Calculated properties

- Sc3Ni2Zn9 intermetallic [Immm, No. 71]: r²SCAN energy above hull 34 meV/atom, cohesive energy 2.81 eV/atom, states at Fermi level 0.64 per eV per atom, unenhanced Sommerfeld coefficient 21.3 mJ/(mol K²), density 6.53 g/cm³
- SrMg2Rh4Si4 [I-42m], at 5 GPa: PBEsol+DMFT electronic heat capacity coefficient γ 10.35 mJ/(mol K²)